Computed values

Within LDA, Bi3FeMo2O12 (space group C2/c) (remark: of the electrons alone, at long wavelengths) is found to have a refractive index of 2.64 and a birefringence of 0.197.

Within r2SCAN+rVV10, P4/mbm Ta3B2(100) on F-43m TiPtGe(110) is found to have a shortest distance across of 2.32 Å and an interface dipole of -0.18 eV.

C₆H₁₃Cl₃CoN₂ (space group No. 4) was studied in HSE, where its computed least direct gap equals 4.73 eV.

Within r²SCAN, FeLa₂BaN₄ (space group No. 63) is found to have an elastic constant (C44) of 31.9 GPa, an elastic constant (C55) of 57.4 GPa and an elastic constant (C66) of 31.2 GPa.

Within HSE06 + SOC, ThSiS (space group No. 139) is found to have a undoped Seebeck coefficient (a, 900 K) of 58 μV/K, a undoped Seebeck coefficient (c, 600 K) of -11 μV/K and a undoped Seebeck coefficient (c, 900 K) of -22 μV/K.

Within r2SCAN+rVV10, C₅H₆FN₃O₃ (space group No. 11) is found to have an energy above hull of 162 meV/atom, a cohesive energy of 4.83 eV/atom and a density of 1.75 g/cm³.

Rh₅SrP₃ (space group No. 63) was studied in r²SCAN, where its mean Bader charge (Sr) equals 1.45 e, its mean Bader charge (Rh) equals -0.17 e and its mean Bader charge (P) equals -0.21 e.

PbFe₇ (space group No. 139) was studied in GGA-PBEsol, where its density of states within about 0.2 eV of the Fermi level equals 0.753 states/eV per atom, its spin polarisation near the Fermi level equals -23.16 % and its largest spin moment on one atom equals 2.480 μB.

Within r²SCAN, Ga₂TlAg₃S₆ (space group No. 82) is found to have a bulk modulus of 62 GPa.

Within HSE, K2NdErSe4 (space group P2/m) (remark: 4f levels left out) is found to have a computed band gap of 2.63 eV.

RuMo2Te4 (space group P1) was studied in r2SCAN + SOC, where its valence spin splitting equals 140 meV, its valence spin splitting coefficient α equals 0.90 eV Å, its conduction spin splitting equals 20 meV and its conduction spin splitting coefficient α equals 0.26 eV Å.

Within r2SCAN+rVV10, hexagonal Zr₅Al₃C(10-10) covered by cubic MgAu(110) is found to have a work of separation of 2.79 J/m², a shortest distance across of 2.53 Å and a contact potential of -0.59 eV.

Within r²SCAN, RhZr₂Ge₂ (space group No. 12) is found to have an electrons per atom (filled shells, Ge 4p) of 2.9 and a band centre from the Fermi level (filled shells, Ge 4p) of -3.59 eV.

Bi₆Sn₂Sr₅ (space group No. 55) was studied in r2SCAN+rVV10, where its field gradient Vzz (Sn) equals -2.33 ×10²¹ V/m² and its field gradient's asymmetry (Sn) equals 0.08.

Within r2SCAN shifted to the HSE06 gap, NbTaO₅ (space group No. 14) is found to have a refractive index at 589 nm (perpendicular to the bc plane) of 1.99, a refractive index at 589 nm (along c) of 2.00 and a refractive index at 589 nm (along b) of 2.03.

B2 RuTi was studied in HSE, where its density of states within about 0.4 eV of the Fermi level equals 0.165 states/eV per atom.

Within Boltzmann equation in r2SCAN+rVV10, with Be's mass set to 65.4, Be₂MgTe₃ (space group No. 9) (temperature: 300, mass of: Be, mass: 65.4) is found to have a share of the lattice thermal conductivity that is tunnelling between modes at 300 K by the Boltzmann equation in r2SCAN, with one element's mass changed of 1.14 %, a share of the heat-carrying phonons' scattering that is by four-phonon collisions at 300 K by the Boltzmann equation in r2SCAN, with one element's mass changed of 8.7 %, a free path beyond which half of the heat is carried at 300 K by the Boltzmann equation in r2SCAN, with one element's mass changed of 118.2 nm, a lattice thermal conductivity along a at 300 K by the Boltzmann equation in r2SCAN, with one element's mass changed of 10.45 W/(m K), a lattice thermal conductivity along b at 300 K by the Boltzmann equation in r2SCAN, with one element's mass changed of 9.94 W/(m K) and a lattice thermal conductivity along c at 300 K by the Boltzmann equation in r2SCAN, with one element's mass changed of 10.45 W/(m K).

Ga2At3 (space group I41/amd) (+0.75% biaxial strain in the (110) plane) was studied in HSE, where its energy relative to the unstrained cell equals 0.322 meV/atom and its mean in-plane stress, positive in tension equals 0.181 GPa.

Within r2SCAN+U, RhFe₃Zn₂O₈ (space group No. 166) is found to have a rms displacement at 298 K (Zn, c) of 0.071 Å, a rms displacement at 298 K (Zn, perpendicular to c) of 0.076 Å, a rms displacement at 298 K (Fe, c) of 0.074 Å, a rms displacement at 298 K (Fe, perpendicular to c) of 0.067 Å, a rms displacement at 298 K (Rh, c) of 0.054 Å and a rms displacement at 298 K (Rh, perpendicular to c) of 0.056 Å.

Within r2SCAN+rVV10, ordered In₀.₂Ga₀.₈Sb (space group No. 160) (at 300 K) is found to have a median free path (heat carriers) of 160 nm, a median speed (heat carriers) of 2.1 km/s and a median lifetime (heat carriers) of 84 ps.

Li₂Rb₂SiO₄ (space group No. 2) was studied in r²SCAN, where its mean electron mass equals 0.47 electron masses.

cubic Ge(100) covered by SiC(100) (F-43m), coincidence cell 2 was studied in r2SCAN+rVV10, where its shortest distance across equals 1.99 Å.

Within r2SCAN with HSE06 band edges, Mn(Mg) in clinopyroxene MgCaSi₂O₆ is found to have a transition level above valence band (+2/+1) of 1.59 eV, a transition level below conduction band (+2/+1) of 5.42 eV, a transition level above valence band (+1/0) of 2.93 eV and a transition level below conduction band (+1/0) of 4.08 eV.

the β-YF3-structured YF₃(001)–Ni(111) interface was studied in r2SCAN+rVV10 with HSE06 band edges, where its electron barrier equals 4.34 eV.

Within PET-OMat-S (machine-learned potential), MgPd4Ag4 (space group I4/mmm) is found to have a volume of 16.5 Å³ per atom.

Within r2SCAN+rVV10, C₁₂H₁₆N₆NiO₂S₂ (space group No. 2) is found to have an electron density of states mass of 4.9 m_e, an effective density of conduction states at 300 K of 2.7e+20 per cm³, a distance to the next conduction band of its spin of 0.30 eV, a distance to the conduction bottom of the other spin of 0.03 eV, a hole mass of 7.0 m_e and a hole density of states mass of 9.3 m_e.

CsRbAuF6 (space group Cm) was studied in r²SCAN, where its sizes of spin moments (with spin-orbit coupling, Au) equals 0.39 μB.

Within HSE, MnNa₆F₈ (space group No. 225) is found to have a computed band gap of 4.85 eV.

Within r²SCAN, Rh₂Ba₆Te (space group No. 162) is found to have a states at the Fermi level of 0.66 per eV per atom.

Within r²SCAN, AgBO2 (space group Cc) is found to have an electron Frohlich coupling of 2.73, an electron polaron binding of 107 meV, an electron polaron mass of 1.5 m_e, a hole Frohlich coupling of 3.21, a hole polaron binding of 137 meV and a hole polaron mass of 2.9 m_e.

MnMg₃Li₂O₆ (space group No. 12) was studied in r2SCAN+U, where its energy of formation equals -2.58 eV per atom.

Within r2SCAN+rVV10, C₂₀H₁₄F₄I₂N₂O₄ (space group No. 2) is found to have an elastic constant (C45) of 5.2 GPa, an elastic constant (C46) of -2.3 GPa and an elastic constant (C56) of -0.8 GPa.